Simulation summary

[r²SCAN+rVV10] Y3AlTe (space group C2/m): states at the Fermi level per eV per atom of its element (Y 4d) = 0.61, states at the Fermi level per eV per atom of its element (Al 3p) = 0.22, states at the Fermi level per eV per atom of its element (Te 5s) = 0.006, states at the Fermi level per eV per atom of its element (Te 5p) = 0.061
[r2SCAN meta-GGA] NbNi₆Cu₅ (space group P2/m, no. 10): states at the Fermi level per eV per atom of its element (Nb 4d) = 0.67, states at the Fermi level per eV per atom of its element (Ni 3d) = 0.52, states at the Fermi level per eV per atom of its element (Cu 3d) = 0.14